First-principles data

According to HSE06 with spin–orbit coupling, mobile electrons in monoclinic diindium pentatelluride (space group C2/m, No. 12) has a peak relaxation-time-normalized power factor at 600 K with S at least 100 μV K⁻¹ in absolute value of 18 ×10¹⁰ W/(m K² s).
At the HSE06 with spin–orbit coupling level, mobile electrons in rhombohedral HgCdSeS (space group R3m, No. 160) shows a (PF/τ)_max (300 K) of 1.0 ×10¹⁰ W/(m K² s), a (PF/τ)_max (600 K) of 2.9 ×10¹⁰ W/(m K² s) and a (PF/τ)_max (900 K) of 5.3 ×10¹⁰ W/(m K² s).
At the HSE06 with spin–orbit coupling level, p-type conduction in orthorhombic WMoO6 (space group Amm2, No. 38) shows a (PF/τ)_max (300 K) of 32 ×10¹⁰ W/(m K² s), a (PF/τ)_max (600 K) of 62 ×10¹⁰ W/(m K² s) and a (PF/τ)_max (900 K) of 85 ×10¹⁰ W/(m K² s).
According to r2SCAN with spin–orbit coupling, mobile electrons in triclinic C10H12CdN4O4 (space group P-1, No. 2) has a (PF/τ)_max (300 K) of 5.7 ×10¹⁰ W/(m K² s), a (PF/τ)_max (600 K) of 9.0 ×10¹⁰ W/(m K² s) and a (PF/τ)_max (900 K) of 10 ×10¹⁰ W/(m K² s).
At the r2SCAN with spin–orbit coupling level, mobile electrons in hexagonal holmium hydroxide shows a (PF/τ)_max (300 K) of 3.0 ×10¹⁰ W/(m K² s), a (PF/τ)_max (600 K) of 8.2 ×10¹⁰ W/(m K² s) and a (PF/τ)_max (900 K) of 14 ×10¹⁰ W/(m K² s).
At the HSE06 with spin–orbit coupling level, p-type conduction in cubic BaSrMgWO6 (space group F-43m, No. 216) shows a (PF/τ)_max (300 K) of 34 ×10¹⁰ W/(m K² s), a (PF/τ)_max (600 K) of 64 ×10¹⁰ W/(m K² s) and a (PF/τ)_max (900 K) of 77 ×10¹⁰ W/(m K² s).
At the r2SCAN with spin–orbit coupling level, mobile electrons in tetragonal Ag3PSe4 (space group I-42m, No. 121) (remark: The undoped crystal's own electrons and holes change the coefficient by 10 μV/K or more up to 10¹⁸ per cm³ at 900 K, and the second set's often at heavier doping and lower temperature too. Those values hang on the gap, and on giving electrons and holes the same relaxation time. r2SCAN usually makes a gap too narrow. HSE06 gives these bands a gap of 1.29 eV) shows a peak relaxation-time-normalized power factor at 600 K with S at least 100 μV K⁻¹ in absolute value of 3.5 ×10¹⁰ W/(m K² s).
According to r2SCAN with spin–orbit coupling, p-type conduction in cubic Ba6ZrO8 (space group Fm-3m, No. 225) has a (PF/τ)_max (300 K) of 27 ×10¹⁰ W/(m K² s), a (PF/τ)_max (600 K) of 44 ×10¹⁰ W/(m K² s) and a (PF/τ)_max (900 K) of 50 ×10¹⁰ W/(m K² s).
At the HSE06 with spin–orbit coupling level, holes in CaSc2TiO6 (space group R3) shows a (PF/τ)_max (300 K) of 22 ×10¹⁰ W/(m K² s), a (PF/τ)_max (600 K) of 31 ×10¹⁰ W/(m K² s) and a (PF/τ)_max (900 K) of 32 ×10¹⁰ W/(m K² s).
At the HSE06 with spin–orbit coupling level, p-type conduction in hexagonal CaMgGe (space group P-62m, No. 189) shows a (PF/τ)_max (300 K) of 4.8 ×10¹⁰ W/(m K² s), a (PF/τ)_max (600 K) of 18 ×10¹⁰ W/(m K² s) and a (PF/τ)_max (900 K) of 38 ×10¹⁰ W/(m K² s).
According to r2SCAN with spin–orbit coupling, p-type conduction in trigonal LaAlTeO6 (space group P-31c, No. 163) has a (PF/τ)_max (300 K) of 19 ×10¹⁰ W/(m K² s), a (PF/τ)_max (600 K) of 25 ×10¹⁰ W/(m K² s) and a (PF/τ)_max (900 K) of 25 ×10¹⁰ W/(m K² s).
At the HSE06 with spin–orbit coupling level, mobile electrons in rhombohedral calcium nitride (space group R-3c, No. 167) shows a (PF/τ)_max (300 K) of 2.2 ×10¹⁰ W/(m K² s), a (PF/τ)_max (600 K) of 6.1 ×10¹⁰ W/(m K² s) and a (PF/τ)_max (900 K) of 11 ×10¹⁰ W/(m K² s).
At the HSE06 with spin–orbit coupling level, p-type conduction in triclinic Bi2S6O21 (space group P-1, No. 2) (remark: The holes are so heavy that they may hop rather than move in bands, which the calculation assumes) shows a (PF/τ)_max (300 K) of 0.93 ×10¹⁰ W/(m K² s), a (PF/τ)_max (600 K) of 1.6 ×10¹⁰ W/(m K² s) and a (PF/τ)_max (900 K) of 2.2 ×10¹⁰ W/(m K² s).
According to r2SCAN with spin–orbit coupling, mobile electrons in orthorhombic CuGaSeS (space group I212121, No. 24) has a (PF/τ)_max (300 K) of 1.4 ×10¹⁰ W/(m K² s), a (PF/τ)_max (600 K) of 3.8 ×10¹⁰ W/(m K² s) and a (PF/τ)_max (900 K) of 7.0 ×10¹⁰ W/(m K² s).
According to r2SCAN with spin–orbit coupling, p-type conduction in monoclinic iridium diphosphide (space group P21/c, No. 14) (remark: The undoped crystal's own electrons and holes change the coefficient by 10 μV/K or more up to 10¹⁹ per cm³ at 900 K, and the second set's often at heavier doping and lower temperature too. Those values hang on the gap, and on giving electrons and holes the same relaxation time. r2SCAN usually makes a gap too narrow. HSE06 gives these bands a gap of 1.17 eV) has a peak relaxation-time-normalized power factor at 300 K with S at least 100 μV K⁻¹ in absolute value of 18 ×10¹⁰ W/(m K² s).
According to r2SCAN with spin–orbit coupling, electrons in trigonal Se (space group P3121) (remark: The undoped crystal's own electrons and holes change the coefficient by 10 μV/K or more up to 10¹⁸ per cm³ at 900 K, and the second set's often at heavier doping and lower temperature too. Those values hang on the gap, and on giving electrons and holes the same relaxation time. r2SCAN usually makes a gap too narrow. HSE06 gives these bands a gap of 1.54 eV) has a peak relaxation-time-normalized power factor at 300 K with S at least 100 μV K⁻¹ in absolute value of 4.0 ×10¹⁰ W/(m K² s) and a peak relaxation-time-normalized power factor at 600 K with S at least 100 μV K⁻¹ in absolute value of 28 ×10¹⁰ W/(m K² s).